At the r²SCAN+U level, AgMnO2 (space group C2/m) shows an electric field gradient (EFG) V_zz at silver nuclei of -18.0 ×10²¹ V/m², a silver electric field gradient (EFG) asymmetry parameter of 0.01, an electric field gradient (EFG) V_zz at manganese nuclei of 2.68 ×10²¹ V/m², a manganese electric field gradient (EFG) asymmetry parameter of 0.26, a size of the Mn NMR quadrupolar coupling C_Q of 21.4 MHz and a highest NQR transition frequency for Mn of 6.34 MHz.
According to r2SCAN, Nb2V4W3 (space group P-3m1) has an electric field gradient (EFG) V_zz at niobium nuclei of -0.42 ×10²¹ V/m², a niobium electric field gradient (EFG) asymmetry parameter of 0.00, a size of the Nb NMR quadrupolar coupling C_Q of 3.22 MHz and a highest NQR transition frequency for Nb of 0.536 MHz.
According to r2SCAN, YPdPtZn (space group R3m) has an electric field gradient (EFG) V_zz at zinc nuclei of 7.19 ×10²¹ V/m², a zinc electric field gradient (EFG) asymmetry parameter of 0.00, a size of the Zn NMR quadrupolar coupling C_Q of 21.2 MHz and a highest NQR transition frequency for Zn of 6.37 MHz.
At the r2SCAN level, Sr2Au4Ga3Bi (space group P-4m2) shows an electric field gradient (EFG) V_zz at strontium nuclei of 1.82 ×10²¹ V/m², a strontium electric field gradient (EFG) asymmetry parameter of 0.71, a size of the Sr NMR quadrupolar coupling C_Q of 13.4 MHz, a highest NQR transition frequency for Sr of 2.15 MHz, an electric field gradient (EFG) V_zz at bismuth nuclei of -25.0 ×10²¹ V/m² and a bismuth electric field gradient (EFG) asymmetry parameter of 0.00.
According to r2SCAN, SrY2S4 (space group Pnma) has an electric field gradient (EFG) V_zz at strontium nuclei of -0.147 ×10²¹ V/m², a strontium electric field gradient (EFG) asymmetry parameter of 0.43, a size of the Sr NMR quadrupolar coupling C_Q of 1.09 MHz and a highest NQR transition frequency for Sr of 0.178 MHz.
According to r²SCAN+rVV10, K3InI4 (space group Cmmm) has an electric field gradient (EFG) V_zz at indium nuclei of -0.11 ×10²¹ V/m², an indium electric field gradient (EFG) asymmetry parameter of 0.30, a size of the In NMR quadrupolar coupling C_Q of 2.05 MHz and a highest NQR transition frequency for In of 0.338 MHz.
According to r2SCAN, Ti2VCo3 (space group P4/mmm) has an electric field gradient (EFG) V_zz at titanium nuclei of -0.41 ×10²¹ V/m², a titanium electric field gradient (EFG) asymmetry parameter of 0.00, a size of the Ti NMR quadrupolar coupling C_Q of 2.47 MHz, a highest NQR transition frequency for Ti of 0.530 MHz, an electric field gradient (EFG) V_zz at vanadium nuclei of -0.14 ×10²¹ V/m² and a vanadium electric field gradient (EFG) asymmetry parameter of 0.00.
According to r2SCAN, Ti2W2Rh (space group I4/mmm) has an electric field gradient (EFG) V_zz at rhodium nuclei of -7.35 ×10²¹ V/m² and a rhodium electric field gradient (EFG) asymmetry parameter of 0.00.
According to r²SCAN+rVV10, BaAg2ScSe4 (space group I222) has an electric field gradient (EFG) V_zz at scandium nuclei of 1.56 ×10²¹ V/m², a scandium electric field gradient (EFG) asymmetry parameter of 0.42, a size of the Sc NMR quadrupolar coupling C_Q of 8.30 MHz, a highest NQR transition frequency for Sc of 1.75 MHz, an electric field gradient (EFG) V_zz at selenium nuclei of 25.2 ×10²¹ V/m² and a selenium electric field gradient (EFG) asymmetry parameter of 0.14.
According to r²SCAN+U, LaNiIrO6 (space group P312) has an electric field gradient (EFG) V_zz at lanthanum nuclei of -11.2 ×10²¹ V/m², a lanthanum electric field gradient (EFG) asymmetry parameter of 0.02, a size of the La NMR quadrupolar coupling C_Q of 55.7 MHz, a highest NQR transition frequency for La of 11.9 MHz, an electric field gradient (EFG) V_zz at nickel nuclei of 6.62 ×10²¹ V/m² and a nickel electric field gradient (EFG) asymmetry parameter of 0.01.
At the r2SCAN level, Cs2Zn(SO4)2·6H2O (space group P2_1/c) shows an electric field gradient (EFG) V_zz at cesium nuclei of 2.89 ×10²¹ V/m², a cesium electric field gradient (EFG) asymmetry parameter of 0.98, a size of the Cs NMR quadrupolar coupling C_Q of 0.239 MHz, a highest NQR transition frequency for Cs of 0.046 MHz, an electric field gradient (EFG) V_zz at zinc nuclei of -2.86 ×10²¹ V/m² and a zinc electric field gradient (EFG) asymmetry parameter of 0.69.
At the r²SCAN+rVV10 level, Y3GaTe2 (space group Immm) shows an electric field gradient (EFG) V_zz at gallium nuclei of 3.05 ×10²¹ V/m², a gallium electric field gradient (EFG) asymmetry parameter of 0.67, a size of the Ga NMR quadrupolar coupling C_Q of 12.6 MHz, a highest NQR transition frequency for Ga of 6.76 MHz, an electric field gradient (EFG) V_zz at tellurium nuclei of -4.65 ×10²¹ V/m² and a tellurium electric field gradient (EFG) asymmetry parameter of 0.48.